DFT results

Task: estimate the r2SCAN result for Ba3 O20 Si4 Te1 Zn6 [C2/m].
Answer: frequency ω of the strongest infrared-active mode 1005 cm⁻¹, intensity of the strongest IR band 2726 km/mol, sum of infrared (IR) band intensities 20711 km/mol and highest polar LO phonon frequency 1060 cm⁻¹

Q: What does r2SCAN give for CaNb2O6 [C2/m]?
A: The frequency ω of the strongest infrared-active mode is 515 cm⁻¹, the intensity of the strongest IR band is 2905 km/mol, the sum of infrared (IR) band intensities is 10493 km/mol and the highest polar LO phonon frequency is 898 cm⁻¹.

Task: estimate the r2SCAN result for Ba1 O9 Te1 W2 [P2$_{1}$].
Answer: frequency ω of the strongest infrared-active mode 585 cm⁻¹, intensity of the strongest IR band 1144 km/mol, sum of infrared (IR) band intensities 11572 km/mol and highest polar LO phonon frequency 954 cm⁻¹

Task: estimate the r2SCAN+rVV10 and HSE06 result for GdOBr [P4/nmm].
Answer: frequency ω of the strongest infrared-active mode 356 cm⁻¹, intensity of the strongest IR band 1218 km/mol, sum of infrared (IR) band intensities 1661 km/mol and highest polar LO phonon frequency 576 cm⁻¹

Task: estimate the r2SCAN result for Dy2 O4 Se1 Si1 [Pbcm].
Answer: frequency ω of the strongest infrared-active mode 946 cm⁻¹, intensity of the strongest IR band 966 km/mol, sum of infrared (IR) band intensities 5980 km/mol and highest polar LO phonon frequency 1001 cm⁻¹

Task: estimate the r2SCAN+U and HSE06 result for B1 Mn1 O3 [C2/c].
Answer: frequency ω of the strongest infrared-active mode 1197 cm⁻¹, intensity of the strongest IR band 1900 km/mol, sum of infrared (IR) band intensities 5068 km/mol and highest polar LO phonon frequency 1378 cm⁻¹

Q: What does r2SCAN give for Cu1 Nd3 S7 Si1 [P6$_{3}$]?
A: The frequency ω of the strongest infrared-active mode is 258 cm⁻¹, the intensity of the strongest IR band is 1552 km/mol, the sum of infrared (IR) band intensities is 5232 km/mol and the highest polar LO phonon frequency is 567 cm⁻¹.

Task: estimate the r2SCAN+U and HSE06 result for Fe1 Mn1 O8 P2 [Pmn2$_{1}$].
Answer: frequency ω of the strongest infrared-active mode 1029 cm⁻¹, intensity of the strongest IR band 1433 km/mol, sum of infrared (IR) band intensities 12051 km/mol and highest polar LO phonon frequency 1226 cm⁻¹

Q: What does r2SCAN give for Ba2 N2 Zn1 [I4/mmm]?
A: The frequency ω of the strongest infrared-active mode is 651 cm⁻¹, the intensity of the strongest IR band is 2651 km/mol, the sum of infrared (IR) band intensities is 5167 km/mol and the highest polar LO phonon frequency is 756 cm⁻¹.

Q: What does r2SCAN give for Mg4 O9 V2 [P-3c1]?
A: The frequency ω of the strongest infrared-active mode is 613 cm⁻¹, the intensity of the strongest IR band is 3717 km/mol, the sum of infrared (IR) band intensities is 15485 km/mol and the highest polar LO phonon frequency is 823 cm⁻¹.

Q: What does r2SCAN give for Ba2 La1 O6 Ta1 [R-3]?
A: The frequency ω of the strongest infrared-active mode is 258 cm⁻¹, the intensity of the strongest IR band is 2812 km/mol, the sum of infrared (IR) band intensities is 12172 km/mol and the highest polar LO phonon frequency is 657 cm⁻¹.

Q: What does r2SCAN give for Er2SiO4S [Cmce]?
A: The frequency ω of the strongest infrared-active mode is 903 cm⁻¹, the intensity of the strongest IR band is 919 km/mol, the sum of infrared (IR) band intensities is 5661 km/mol and the highest polar LO phonon frequency is 1034 cm⁻¹.

Q: What does r2SCAN+U and HSE06 give for Ga1 Ni1 O4 Sc1 [Imma]?
A: The frequency ω of the strongest infrared-active mode is 386 cm⁻¹, the intensity of the strongest IR band is 1311 km/mol, the sum of infrared (IR) band intensities is 5278 km/mol and the highest polar LO phonon frequency is 733 cm⁻¹.

Q: What does r2SCAN+rVV10 and r2SCAN give for Cd1 Mg1 S1 Se1 [P3m1]?
A: The frequency ω of the strongest infrared-active mode is 315 cm⁻¹, the intensity of the strongest IR band is 504 km/mol, the sum of infrared (IR) band intensities is 1111 km/mol and the highest polar LO phonon frequency is 357 cm⁻¹.

Task: estimate the r2SCAN+rVV10 and PBEsol+U result for Ba2 Mn1 Se2 Te1 [Pnma].
Answer: frequency ω of the strongest infrared-active mode 114 cm⁻¹, intensity of the strongest IR band 180 km/mol, sum of infrared (IR) band intensities 1004 km/mol and highest polar LO phonon frequency 238 cm⁻¹

Q: What does r2SCAN+U and HSE06 give for Mg2 O6 Sc1 W1 [P1]?
A: The frequency ω of the strongest infrared-active mode is 464 cm⁻¹, the intensity of the strongest IR band is 928 km/mol, the sum of infrared (IR) band intensities is 10648 km/mol and the highest polar LO phonon frequency is 830 cm⁻¹.

Task: estimate the r2SCAN result for Al5C3N [P63/mmc].
Answer: frequency ω of the strongest infrared-active mode 759 cm⁻¹, intensity of the strongest IR band 3545 km/mol, sum of infrared (IR) band intensities 13555 km/mol and highest polar LO phonon frequency 893 cm⁻¹

Task: estimate the r2SCAN result for Ge2 Mg1 O7 Sr2 [P-42$_{1}$m].
Answer: frequency ω of the strongest infrared-active mode 736 cm⁻¹, intensity of the strongest IR band 930 km/mol, sum of infrared (IR) band intensities 5821 km/mol and highest polar LO phonon frequency 869 cm⁻¹

Task: estimate the r2SCAN+rVV10 and r2SCAN result for Cs$_{2}$AgBiCl$_{6}$ double perovskite [Fm-3m].
Answer: frequency ω of the strongest infrared-active mode 212 cm⁻¹, intensity of the strongest IR band 1504 km/mol, sum of infrared (IR) band intensities 1946 km/mol and highest polar LO phonon frequency 262 cm⁻¹

Task: estimate the r2SCAN+rVV10 and r2SCAN result for Ba2 Cu2 Se5 Th1 [C2/m].
Answer: frequency ω of the strongest infrared-active mode 135 cm⁻¹, intensity of the strongest IR band 525 km/mol, sum of infrared (IR) band intensities 1718 km/mol and highest polar LO phonon frequency 219 cm⁻¹

Task: estimate the r2SCAN result for Ba1 O6 V2 [C2/m].
Answer: frequency ω of the strongest infrared-active mode 836 cm⁻¹, intensity of the strongest IR band 1997 km/mol, sum of infrared (IR) band intensities 8715 km/mol and highest polar LO phonon frequency 1040 cm⁻¹

Task: estimate the r2SCAN+rVV10 and r2SCAN result for LiNO2·H2O [P21/c].
Answer: frequency ω of the strongest infrared-active mode 3365 cm⁻¹, intensity of the strongest IR band 1740 km/mol, sum of infrared (IR) band intensities 5523 km/mol and highest polar LO phonon frequency 3473 cm⁻¹